Calculations on GaSbO3 in Cc with r2SCAN yield a non-SOC r2SCAN band gap of 2.69 eV.

Calculations on La3GaSe6 in Cmc21 with r2SCAN yield a non-SOC r2SCAN band gap of 2.10 eV.

Calculations on K3Tl3SnO8 in R-3m with r2SCAN yield a non-SOC r2SCAN band gap of 1.45 eV.

With r2SCAN, we obtain for Cs3Cd2F7 in I4/mmm a non-SOC r2SCAN band gap of 4.53 eV.

With r2SCAN, we obtain for PbZnF6 in R-3 a non-SOC r2SCAN band gap of 2.55 eV.

With r2SCAN, we obtain for Ag3TaTe4 in P-43m a non-SOC r2SCAN band gap of 1.45 eV.

Calculations on FrTcF8 in P4/nmm with r2SCAN yield a non-SOC r2SCAN band gap of 1.24 eV.

Calculations on Li3CuV4O12 in C2 with r2SCAN yield a non-SOC r2SCAN band gap of 1.07 eV.

With r2SCAN, we obtain for Cd2P6O17 in P21/c a non-SOC r2SCAN band gap of 5.24 eV.

Calculations on Na2TlSbBr6 in R3 with r2SCAN yield a non-SOC r2SCAN band gap of 2.84 eV.

With r2SCAN, we obtain for C10H10F6O in P-1 a non-SOC r2SCAN band gap of 4.17 eV.

Calculations on Cs4(HSeO4)(HSO4)3 in P1 with r2SCAN yield a non-SOC r2SCAN band gap of 5.01 eV.

With r2SCAN, we obtain for Ba2CaSi2O6 in R-3m a non-SOC r2SCAN band gap of 3.73 eV.

With r2SCAN, we obtain for Rb3CuO3 in P-1 a non-SOC r2SCAN band gap of 1.47 eV.

With r2SCAN, we obtain for BiInGa2S6 in C2/c a non-SOC r2SCAN band gap of 1.75 eV.

Calculations on CaPa2Se6 in C2/m with r2SCAN yield a non-SOC r2SCAN band gap of 1.63 eV.